compound	symmetry	theory	result
Sc2MoC2	C2/c	DFT (r2SCAN)	unit cell volume 281.0 Å³; number of atoms in the cell 20
HfVPtTe6	P3m1	PBE+D3(BJ)	unit cell volume 234.1 Å³; number of atoms in the cell 9; volume per atom 26.02 Å³
monoclinic sodium cobalt phosphate	No. 7	DFT (PBE)	unit cell volume (14 atoms) 202.6 Å³; volume per atom 14.47 Å³
monoclinic Cd3Zn2STe4	No. 8	DFT (r2SCAN)	unit cell volume 605.9 Å³; number of formula units Z 2; volume per atom 30.29 Å³
tetragonal Y2TiAlO6	No. 123	DFT (r2SCAN)	unit cell volume (Z = 1) 108.0 Å³
tetragonal Y4Ag3In	No. 123	PET-MAD-S 1.6 (machine-learned potential)	unit cell volume 197.1 Å³; number of formula units Z 1
TiNi4In3	I4/mmm	DFT (r2SCAN)	unit cell volume (Z = 2) 233.8 Å³
orthorhombic KTh2Se6	No. 71	r2SCAN+rVV10	unit cell volume 511.7 Å³; number of atoms in the cell 18
orthorhombic RuCu2Al6	No. 65	DFT (PBE)	unit cell volume 598.1 Å³; number of formula units Z 4; volume per atom 16.61 Å³
hexagonal YZn3PAs2	No. 187	PET-MAD-S 1.6 (machine-learned potential)	unit cell volume 180.9 Å³; number of formula units Z 1
LaZrIr2Zn	I-4m2	DFT (r2SCAN)	unit cell volume 205.2 Å³; number of atoms in the cell 10
Be	Im-3m	DFT (PBEsol)	unit cell volume (2 atoms) 15.53 Å³
AgHg2AlS4	I-4	r2SCAN+rVV10	unit cell volume 370.9 Å³; number of formula units Z 2
spinel LiCrGeO4	No. 74	DFT (r2SCAN)	unit cell volume (28 atoms) 265.7 Å³
monoclinic SnGeSi	No. 8	DFT (PBE)	unit cell volume 315.8 Å³; number of formula units Z 4
rhombohedral InNH2	No. 160	rev-vdW-DF2	unit cell volume (hexagonal axes) 160.0 Å³; number of atoms in the cell 12
hexagonal Nb3MoS6	No. 182	DFT (r2SCAN)	unit cell volume (Z = 2) 357.8 Å³
trigonal Cd2ZnSe2Te	No. 156	DFT (PBEsol)	unit cell volume 168.7 Å³; number of atoms in the cell 6
tetragonal Ti4WCo3	No. 123	DFT (r2SCAN)	unit cell volume (Z = 1) 109.4 Å³; volume per atom 13.68 Å³
rhombohedral LaAgO2	No. 166	DFT (PBEsol)	unit cell volume (hexagonal axes, Z = 3) 226.9 Å³; volume per atom 18.91 Å³
Ta2Co3Si	P63/mmc	DFT (r2SCAN)	unit cell volume (12 atoms) 149.9 Å³
monoclinic Cs2NaInI4	No. 10	DFT (PBEsol)	unit cell volume (Z = 1) 362.4 Å³
monoclinic MnFeHfN3	No. 11	DFT (r2SCAN)	unit cell volume 288.7 Å³; number of formula units Z 4
tetragonal CdHgZn2S4	No. 111	SOGGA	unit cell volume 174.0 Å³; number of atoms in the cell 8